Computed values

Crystal & Symmetry & Theory & Remark & Result \\
\hline
rocksalt lead sulfide & - & r2SCAN & - & volume of the unit cell (Z = 4) 213.2 Å³ \\
ordered InAs$_{0.6}$Sb$_{0.4}$ & I-4m2 & PET-OMAD-S (machine-learned potential) & - & volume of the unit cell (20 atoms) 614.1 Å³; volume per atom 30.71 Å³ \\
AsNbO$_4$ & P-1 & PBEsol & - & volume of the unit cell 322.4 Å³; number of atoms in the cell 24 \\
Ca$_2$MnZnSb$_2$F$_2$ & Pccm & r2SCAN & - & volume of the unit cell 319.0 Å³; number of formula units Z 2 \\
Ge$_4$Bi$_3$SbTe$_{10}$ & Pm & r2SCAN & doubtful: the k-mesh, or the interpolation on it, may be too coarse & volume of the unit cell 598.9 Å³; number of atoms in the cell 18; volume per atom 33.27 Å³ \\
bismuth sulfobromide & Pmmn & rev-vdW-DF2 & - & volume of the unit cell 183.3 Å³; number of atoms in the cell 6 \\
rocksalt potassium fluoride & - & PBEsol & - & volume of the unit cell 149.2 Å³; number of atoms in the cell 8; volume per atom 18.65 Å³ \\
MnCu$_2$P$_2$ & P-4m2 & r2SCAN & - & volume of the unit cell (5 atoms) 79.30 Å³ \\
ReB2-type ruthenium diboride & - & r2SCAN+SOC & - & volume of the unit cell (Z = 2) 53.20 Å³ \\
Lu3BiMo2O12 & P2 & r2SCAN+U & - & volume of the unit cell (36 atoms) 442.1 Å³ \\
palladium diselenide & P6$_3$/mmc & LDA & - & volume of the unit cell (Z = 2) 116.0 Å³ \\
ordered Sn$_{0.75}$Ge$_{0.25}$O$_2$ & Pmmm & PBE & - & volume of the unit cell (12 atoms) 143.2 Å³ \\